Computed values

compound	symmetry	case	functional	remark	result
Cu3Sn	P63/mmc, #194	isolated Ag solute atom	r²SCAN	it replaces Sn	dissolution enthalpy under solute-saturated conditions 0.24 eV; volume change ΔV -4.4 Å³ per solute atom
C15H17ClO	P21, #4	-	r2SCAN+rVV10	-	formation energy per atom -0.12 eV atom⁻¹
P-3m1 Ta2C(0001) on Pbcn Mo2C(010)	-	-	r2SCAN+rVV10	-	interface separation energy 5.33 J m-2; minimum distance across the interface d_min 2.17 Å; junction contact potential 0.647 eV
CaLaO2	I41/amd, #141	-	r²SCAN	-	plasma energy (minimum over polarisation directions) 4.42 eV; Ep,mid/Ep,max of the three principal plasma energies 1; planar-surface αs 35 %; light transmittance τv of a layer of thickness 10 nm under daylight illumination 91 %; −ε′/ε″ (633 nm) 4.15; power reflection coefficient at 633 nm 82 %
Cu2BiAlOSe3	P1, #1	-	GGA-PBEsol	doubtful: it relaxed to a cell whose proportions differ from the given one's by over 8%	minimum optical phonon frequency ω_min at the Γ point (imaginary modes negative) 47.21 cm⁻¹
PdPtB	Pmn21	-	r²SCAN	-	electric field gradient (EFG) Vzz at palladium nuclei -5.10 ×10²¹ V/m²; electric field gradient asymmetry η at the palladium nucleus 0.90; magnitude of the Pd quadrupole coupling constant 81.4 MHz; highest-frequency Pd NQR line 21.9 MHz; electric field gradient (EFG) Vzz at boron nuclei 0.60 ×10²¹ V/m²; electric field gradient asymmetry η at the boron nucleus 0.60
Sr2Mg15Al2	R-3m, #166	-	r²SCAN	-	bulk modulus B0 36 GPa
Pt5Te6	R-3m	(0001) surface	r2SCAN+rVV10	-	work function Φ 4.77 eV
Sb4S5Cl2	Pnma, #62	-	HSE	-	calculated bandgap 2.39 eV
AsOBr	P4/nmm, #129	-	SevenNet-0+D3(BJ) (machine-learned potential)	-	second-order elastic constant C44 1.94 GPa; Hill-averaged Poisson ratio 0.350
PdSnSe4	-	neutral Se-on-Sn antisite in a sheet, 36-atom cell	HSEsol	-	valence band maximum below the vacuum level 6.30 eV
YScMg2Au4	R-3m, #166	-	r²SCAN	-	modulus of rigidity (G) 32.0 GPa; Young's modulus E 86.5 GPa; transverse contraction ratio 0.35; crystal density 10.3 g/cm^3; bulk modulus 95.8 GPa; universal anisotropic index 0.48
Mg2AgAu	Fm-3m, #225	-	r²SCAN	-	unscreened Drude plasma energy 8.34 eV; ħω of the lowest plasmon 7.84 eV; −ε′/ε″ (633 nm) 0.65; αs (opaque sample) 18 %; VLT (10 nm film) 19 %; avg. Im ε_inter for λ from 800 to 2500 nm 19
Rh6PtZn	C2/m	-	r²SCAN	-	Rh 4d electron count per atom (filled states) 8.2; centroid of the occupied Rh 4d PDOS (EF = 0) -2.88 eV; Pt 5d electron count per atom (filled states) 8.8; centroid of the occupied Pt 5d PDOS (EF = 0) -3.97 eV; Zn 3d electron count per atom (filled states) 10; centroid of the occupied Zn 3d PDOS (EF = 0) -7.15 eV
P-6m2 TaN(11-20)/I-42d AgAlTe2(101) interface	-	-	r2SCAN+rVV10	this method failed a lab check: work of separation	interface separation energy 1.82 J m-2
Zn2Ni11O13	Immm, #71	-	r2SCAN+U	-	modulus of rigidity (G) 102 GPa; Young's modulus E 263 GPa
Fm-3m Ag(110)/Fd-3m Mg2GeO4(110) interface, coincidence cell 2	-	-	r2SCAN+rVV10	-	minimum distance across the interface d_min 2.20 Å; interface dipole Δ -1.65 eV
CaMgP2O7 (calcium magnesium pyrophosphate)	P-1, #2	small hole polaron	r²SCAN	-	Et − Ev 2.82 eV; lattice distortion energy 1.67 eV; migration barrier 0.52 eV
C5H8FNO2	P212121, #19	-	r2SCAN+rVV10	-	E above hull 201 meV atom⁻¹; cohesive energy 4.55 eV atom⁻¹; crystal density 1.65 g/cm^3
KOsOCl4	C2/m	-	r2SCAN+D3(BJ)	-	DOS near EF (about ±0.2 eV) 0.541 states/eV per atom; spin polarisation of the electronic states near the Fermi level -69.18 %
La2Zn2I	R-3m, #166	-	r2SCAN+rVV10	-	calculated SOC-corrected band gap 0.00 eV
Cu2ZnSnTe2Se2	P1, #1	-	the study of doping limits (r2SCAN+rVV10, against HSE06's band edges)	-	EF − EV at the p-type doping limit -0.11 eV; n-type doping limit below the conduction band minimum 0.48 eV
CaAgSI	R-3m, #166	-	DSH	-	calculated direct gap Eg,dir 3.514 eV
Ag2AlGaO4	P-6m2, #187	(2+2) SL	OFR2	-	CBM effective mass 0.44 m0